First-principles data

Calculations on BiMn6O8(PO4) (F-43m) with r²SCAN+U yield a plasma frequency of 1.40 eV, a Fermi-surface rms average of vF of 1.89 ×10⁵ m/s, a ρ0 × λ of 50.0 ×10⁻¹⁶ Ω m² and a spin polarisation of the current of 100 %.